When In8AsPSb6 in Imm2 is calculated with SevenNet-l3i5 (machine-learned potential), the volume of the conventional unit cell is 1101 Å³ and the number of formula units Z is 2. When Y4Pd3 in I-43d is calculated with DFT (r2SCAN), the volume of the conventional unit cell (Z = 4) is 674.0 Å³ and the volume per atom is 24.07 Å³. We ran DFT (r2SCAN) on NbIn5Al in Pm and found that its volume of the conventional unit cell is 1823 Å³ and its number of formula units Z is 11. When SrBC2 in Pnma is calculated with r2SCAN+rVV10, the volume of the conventional unit cell (Z = 8) is 435.2 Å³. When La2CoGaO6 in R-3 is calculated with r2SCAN+U, the volume of the conventional unit cell (hexagonal axes, Z = 3) is 340.8 Å³. When Mg2HgSeTe2 in P3m1 is calculated with WC, the volume of the conventional unit cell is 191.4 Å³ and the number of atoms in the cell is 6. When Pd5Ge in C2/m is calculated with hybrid DFT (HSE06), the volume of the conventional unit cell (12 atoms) is 178.9 Å³. We ran PBE+D3(BJ) on Mo3ReS8 in P-6m2 and found that its volume of the conventional unit cell (Z = 1) is 205.4 Å³ and its volume per atom is 17.12 Å³. When Cs2PbSnCl6 in P4/mmm is calculated with PET-OMAD-S (machine-learned potential), the volume of the conventional unit cell (10 atoms) is 344.7 Å³. We ran PET-OMat-S (machine-learned potential) on W3TaSi8 in Immm and found that its volume of the conventional unit cell (Z = 2) is 334.6 Å³ and its volume per atom is 13.94 Å³. We ran r2SCAN+rVV10 on Cu2SbTe2 in P63/mmc and found that its volume of the conventional unit cell is 225.9 Å³ and its number of formula units Z is 2. When B2 PdCu is calculated with hybrid DFT (HSE06), the volume of the conventional unit cell is 27.04 Å³ and the number of formula units Z is 1. When SnBiTe3 in P21/m is calculated with r2SCAN+rVV10, the volume of the conventional unit cell (10 atoms) is 333.4 Å³ and the volume per atom is 33.34 Å³. When HfPt4 in I4/m is calculated with SevenNet-l3i5 (machine-learned potential), the volume of the conventional unit cell is 163.2 Å³ and the number of atoms in the cell is 10. When TaNiRhZn in I-4m2 is calculated with DFT-LDA, the volume of the conventional unit cell is 105.7 Å³ and the number of formula units Z is 2. We ran rVV10 on SnTeS4 in C2/m and found that its volume of the conventional unit cell is 295.7 Å³ and its number of atoms in the cell is 12. We ran DFT (r2SCAN) on Pt2Ni4AlGe5 in I4/mmm and found that its volume of the conventional unit cell is 322.8 Å³ and its number of formula units Z is 2. When Ge2InBiTe5 in P-3m1 is calculated with DFT-LDA, the volume of the conventional unit cell is 519.2 Å³, the number of formula units Z is 2 and the volume per atom is 28.84 Å³. We ran DFT (r2SCAN) on In3Ga3AsSb5 in Pmm2 and found that its volume of the conventional unit cell (12 atoms) is 300.5 Å³. We ran PET-MAD-S 1.6+D3(BJ) (machine-learned potential) on KNa2YCl6 in R-3 and found that its volume of the conventional unit cell (hexagonal axes) is 860.6 Å³, its number of formula units Z is 3 and its volume per atom is 28.69 Å³. We ran r2SCAN+rVV10 on Nb2WMo2O14 in C2/c and found that its volume of the conventional unit cell is 1083 Å³ and its number of formula units Z is 4. When InGa2AlSb4 in P-42m is calculated with r2SCAN+rVV10, the volume of the conventional unit cell is 241.0 Å³, the number of formula units Z is 1 and the volume per atom is 30.12 Å³. When nitrosyl bromide in Pnma is calculated with r2SCAN+D3(BJ), the volume of the conventional unit cell is 244.8 Å³ and the number of formula units Z is 4. When TiAl3 in C2/m is calculated with DFT (r2SCAN), the volume of the conventional unit cell is 259.5 Å³ and the number of formula units Z is 4.